Calculated properties

derived from a search for surface states (r2SCAN) predicts that Al2 Ge1 Mg1 Te3 Zn1 (#4) has a semilocal Eg(surface)/Eg(bulk) of 96 %.